First-principles data

formula	space group	theory	result
SrGa2Si2	P-3m1	HSEsol+SOC	conventional cell volume 109.5 Å³; number of formula units Z 1; volume per atom 21.89 Å³
F2 Fe1 Mo1 N4 Si2	#8	r2SCAN+rVV10	conventional cell volume (40 atoms) 428.4 Å³; volume per atom 10.71 Å³